r2SCAN meta-GGA predicts that IrOsGd$_2$P$_2$O$_2$ [P-4m2] has a Gd 5d PDOS at E$_F$ (states/eV/Gd atom) of 0.093, a Gd 4f PDOS at E$_F$ (states/eV/Gd atom) of 0.017, an Os 5d PDOS at E$_F$ (states/eV/Os atom) of 0.25, an Ir 5d PDOS at E$_F$ (states/eV/Ir atom) of 0.16, a P 3p PDOS at E$_F$ (states/eV/P atom) of 0.15 and an O 2p PDOS at E$_F$ (states/eV/O atom) of 0.021.

r2SCAN meta-GGA predicts that monoclinic K2NaCdF6 [P2_1/c, #14] has a net spin moment of 0.10 μB/atom.

HSE06+D3(BJ) predicts that Nb$_2$HfSnS$_8$ [P2/m] has an atomic volume of 19.9 Å^3/atom.

HSE06 hybrid DFT gives In$_3$MgO [Pm-3m] (fixed MgY$_3$O cell) a lowest zone-center optical phonon frequency (negative if imaginary) of -161.0 cm⁻¹.

r2SCAN meta-GGA gives TaIr3Ga2 [P4/mmm] (remark: metallic, and in good metals electrons carry most of the heat) a ratio of bulk modulus to shear modulus of 2.27, a v$_l$ of 4.98 km/s, a transverse speed of sound of 2.62 km/s, an average sound velocity of 2.93 km/s, a Debye temperature (Θ$_D$) of 359 K and a minimum lattice thermal conductivity κ$_{min}$ of 0.96 W/(m K).

r2SCAN with HSE06 band edges predicts that a tellurium self-interstitial in Mg$_3$TeO$_6$ [R-3] (remark: further charges may be stable) has a number of unpaired electrons per defect of charge +4 of 0.00, a number of unpaired electrons per defect of charge +3 of 1 and a number of unpaired electrons per defect of charge +2 of 0.00.

r2SCAN meta-GGA predicts that Ir$_2$BaO$_6$ [P-31m] has a ⟨ω$_{ph}$⟩ of 345 cm⁻¹, a Debye temperature Θ$_D$ based on the mean phonon frequency ⟨ω⟩ of 662 K, a largest phonon band gap of 59 cm⁻¹, a vibrational energy at 0 K of 64.2 meV/atom and a constant-volume specific heat (Cv, 298 K) of 0.279 kJ/(kg K).

PBEsol+DMFT predicts that Rh$_3$Y$_2$Ge [R-3m] has a largest long-lived d-shell local moment in the paramagnetic state of 0.027 μ_B, a largest instantaneous d-electron local moment of 1.195 μ_B and a quasiparticle mass renormalisation of 1.058.

r2SCAN meta-GGA predicts that Al$_2$Pd$_4$Mg$_3$ [P-3m1] has an electronic density of states at the Fermi level N(E$_F$) of 0.35 per eV per atom.

r2SCAN meta-GGA predicts that a (102)-oriented chalcopyrite ZnGeAs$_2$ surface has an E$_{surf}$ of 0.74 J m⁻².

r2SCAN meta-GGA gives PtSc4Se2S [P2/m] a S 3p PDOS per atom integrated over occupied states of 4.8 and an occupied S 3p band centre relative to E$_F$ of -5.24 eV.

r2SCAN meta-GGA predicts that a chemically disordered alloy of CuAl$_{0.625}$In$_{0.375}$Se$_2$ [I-42d] has an atomic volume of 22.7 Å^3/atom.

r2SCAN meta-GGA predicts that RhYTeO$_6$ [P-31c] has a mean Bader charge on yttrium atoms of 2.35 e, a mean Bader charge on rhodium atoms of 1.42 e, a mean Bader charge on tellurium atoms of 3.38 e and a mean Bader charge on oxygen atoms of -1.19 e.

r2SCAN meta-GGA predicts that In$_4$Se$_3$ [Pnnm] has a r2SCAN-BTE phonon thermal conductivity at 300 K, maximised over all directions of 1.09 W/(m K).

r2SCAN meta-GGA predicts that Al$_4$Au$_3$AgY$_2$ [P-4m2] has a superconducting gap parameter Δ of 0.035 meV, a London length λ$_L$ of 43 nm, a coherence length in the superconducting state of 3000 nm, a γ (with electron-phonon mass enhancement) of 14 mJ/(K² mol of formula units), a N(E$_F$) for both spins of 0.42 per eV per atom and a plasma frequency ω$_p$ of 5.4 eV.

Experiment gives NiF2 (P42/mnm) a formation enthalpy of -2.305 eV/atom (298 K). r2SCAN+D3 gives rutile-type NiF$_2$ a formation energy from the elements of -2.24 eV/atom.

r2SCAN meta-GGA gives Zn$_4$AuPdLa$_2$ [Amm2] a B$_0$ of 81 GPa.

rVV10 predicts that MnNiO$_2$F$_2$ [Cmmm] (remark: not the ground state) has a polycrystalline P-wave velocity of 6.461 km/s, a transverse wave speed c$_T$ in a polycrystalline solid of 3.098 km/s and a Θ$_D$ (elastic) of 469.8 K.

r2SCAN with HSE06 band edges gives substitutional fluorine on the oxygen site in VK$_3$O$_3$S [P2$_1$/m] (2e Wyckoff site, (x, y, z) = (0.69, 0.25, 0.52)) a ZPL energy for hole capture by the 0 charge state of 2.24 eV, a lattice reorganization energy λ (h⁺ capture, initial q = 0) of 0.96 eV, an average phonon energy ⟨ħω⟩ for hole trapping at a defect of charge 0 of 56 meV, a lower bound to the Huang-Rhys S factor for hole capture at a centre in charge state 0 of 17.3 and an emission maximum assuming radiative hole capture by a center of charge 0 of 1.27 eV.

r2SCAN meta-GGA predicts that a (100)-oriented stannite HgCu$_2$SiTe$_4$ surface [I-42m] (9.1 Å thin film) has a surface ionization potential of 4.97 eV.

r2SCAN meta-GGA gives LaYPtAg [F-43m] a C$_{11}$ of 119 GPa, a C$_{12}$ of 63.9 GPa and a C$_{44}$ of 10.9 GPa.

PET-OMat-S (machine-learned potential) gives BiHfZn [P4/nmm] (remark: without LO-TO splitting) an ω$_{max}$(Γ) of 166 cm⁻¹.

r2SCAN meta-GGA predicts that Pd$_9$Hf$_5$P$_7$ [Amm2] has an interband ε$_2$ at 3 eV of 14 and an interband ε$_2$ at 5 eV of 9.2.

r2SCAN+rVV10 gives Ga$_2$Mg$_2$Se$_2$S$_3$ [P-3m1] an energy above the convex hull of 2 meV/atom, an energy of cohesion of 3.89 eV/atom and a mass density of 3.83 g cm⁻³.